{"formula": "BaTe₂O₇", "sg": "C2/c", "xc": "r²SCAN", "total spin moment per formula unit [μB]": 0.00}
{"formula": "InAg₆", "sg": "R3̄", "xc": "r²SCAN", "total spin moment per formula unit [μB]": 0.00}
{"formula": "AlMnCuF₆", "sg": "P3̄1c", "xc": "PBE+U", "remark": "another spin order may be lower", "total spin moment per formula unit [μB]": 5.00}
{"formula": "CoMo₂W₂", "sg": "P1", "xc": "r²SCAN", "remark": "another spin order may be lower", "total spin moment per formula unit [μB]": 2.20}
{"formula": "BiBeH₂BO₅", "sg": "P1", "xc": "r²SCAN", "total spin moment per formula unit [μB]": 0.00}
{"formula": "ReTlNaCl₆", "sg": "P3̄1c", "xc": "r2SCAN+rVV10", "total spin moment per formula unit [μB]": 0.00}
{"formula": "H₁₂CuSiN₂O₆", "sg": "P1̄", "xc": "rev-vdW-DF2", "remark": "another spin order may be lower", "total spin moment per formula unit [μB]": 1.00}
{"formula": "Pd₆PtFe", "sg": "P4/mmm", "xc": "RPBE", "total spin moment per formula unit [μB]": 5.16}
{"formula": "FeGe(BO3)2", "sg": "P-1", "xc": "r2SCAN+U", "total spin moment per formula unit [μB]": 0.00}
{"formula": "Pb₂Pt", "sg": "Fm3̄m", "xc": "r²SCAN", "total spin moment per formula unit [μB]": 0.00}
{"formula": "CaMnIrGe2", "sg": "I-4m2", "xc": "r²SCAN", "remark": "other calculations of this phase find no net moment", "total spin moment per formula unit [μB]": 2.88}
{"formula": "Ca₅GeAs₂", "sg": "Ama2", "xc": "r2SCAN+rVV10", "total spin moment per formula unit [μB]": 0.00}
{"formula": "Ni₇Co₂Fe₂Mn", "sg": "P4̄m2", "xc": "PBEsol", "remark": "another spin order may be lower", "total spin moment per formula unit [μB]": 15.78}
{"formula": "BeRhGd", "sg": "Pnma", "xc": "PBE", "total spin moment per formula unit [μB]": 0.00}
{"formula": "Ti2CoCu", "sg": "P4/mmm", "xc": "WC", "total spin moment per formula unit [μB]": 0.44}
{"formula": "BeO₂H₂", "sg": "I4̄3m", "xc": "r2SCAN+rVV10", "total spin moment per formula unit [μB]": 0.00}